Computed values

* AgAuCl2 (C2/m): r2SCAN+rVV10 shifted to the HSE06 gap n(589 nm) at 43° from the a axis 2.10, refractive index for 589 nm light polarised parallel to the b-axis 2.20, refractive index at 37° from [001] at a wavelength of 589 nm 2.33
* tetragonal BST50(100) [perovskite (110)]/pyrochlore-type lanthanum zirconate (110): r2SCAN+rVV10 work of interfacial separation 0.74 J/m^2, shortest interatomic distance across the interface 2.08 angstrom, interface dipole 0.68 eV
* Cd<sub>4</sub>BeTe<sub>5</sub> (I-4): HSE06 + SOC σ<sub>a</sub>/τ (undoped, 900 K) 0.00011 ×10¹⁸ per Ω m s, intrinsic σ/τ along c at 900 K 0.00011 ×10¹⁸ per Ω m s
* scandium tantalate (C2/m): r2SCAN+D3(BJ)-ATM lowest optical-branch frequency at the BZ center (negative for an imaginary mode) 71.53 1/cm, mean electronic dielectric constant ε<sub>∞</sub> 4.055, isotropically averaged refractive index n(λ → ∞) 2.014
* Na<sub>3</sub>TiP<sub>3</sub>O<sub>9</sub>N (P1): r2SCAN+U average Na Bader charge 0.91 e, average Ti Bader charge 2.15 e, average P Bader charge 3.80 e, average O Bader charge -1.56 e, average N Bader charge -2.22 e
* RuSb<sub>3</sub>O<sub>7</sub> (C2): time-dependent r2SCAN position of the main maximum of −Im(1/ε) in TD-DFT 22.0 eV
* Ca<sub>3</sub>Zr<sub>2</sub>TiN<sub>6</sub> (C2/m): PBEsol lowest optical-branch frequency at the BZ center (negative for an imaginary mode) -31.81 1/cm
* NaPr<sub>4</sub>N<sub>2</sub>I<sub>7</sub> (Pna2<sub>1</sub>): r2SCAN+rVV10 EFG V<sub>zz</sub> (Na) -0.49 ×10²¹ V/m², asymmetry parameter η of the Na EFG tensor 0.41, magnitude of e²qQ/h at the Na site 1.24 MHz, highest nuclear quadrupole resonance frequency of sodium 0.637 MHz
* Ca<sub>6</sub>SnO<sub>8</sub> (Fm-3m), O vacancy, Wyckoff 24e, x = 0.22, y = 0, z = 0: r2SCAN with HSE06 band edges (remark: further charges may be stable) number of unpaired spins in charge state +2 0.00, number of unpaired spins in charge state +1 1, number of unpaired spins in charge state 0 0.00
* zircon-type LuVO4 (I41/amd): PBEsol lowest optical-branch frequency at the BZ center (negative for an imaginary mode) 93.15 1/cm, mean electronic dielectric constant ε<sub>∞</sub> 4.494, isotropically averaged refractive index n(λ → ∞) 2.120, optical birefringence (extraordinary minus ordinary) 0.195
* calcium iodide (R-3m), neutral Ca vacancy, 36-atom cell, I-rich growth conditions: PBEsol+D3 (remark: doubtful: it includes the strain energy of another functional's geometry) ΔE<sub>f</sub> 0.82 eV
* MnFeSi<sub>2</sub> (Fm-3m): r2SCAN saturation magnetization 0.14 T, spin polarisation P(E<sub>F</sub>) -50 %
* Cs<sub>2</sub>CrSe<sub>3</sub> (Cmcm): r2SCAN+rVV10 EFG V<sub>zz</sub> (Cs) 5.96 ×10²¹ V/m², asymmetry parameter η of the Cs EFG tensor 0.76, magnitude of e²qQ/h at the Cs site 0.494 MHz, highest nuclear quadrupole resonance frequency of cesium 0.099 MHz, EFG V<sub>zz</sub> (Cr) 5.38 ×10²¹ V/m², asymmetry parameter η of the Cr EFG tensor 0.19
* MgTi<sub>5</sub> (P-6m2): LDA computed E<sub>gap</sub> 0.00 eV
* SmNiGe<sub>2</sub> (Cmcm): r2SCAN shortest Ni–Ge distance 2.31 angstrom, shortest Sm–Ge distance 3.14 angstrom
* RbTlNpF<sub>6</sub> (P-31c): r2SCAN+U neptunium site moment 2.58 μB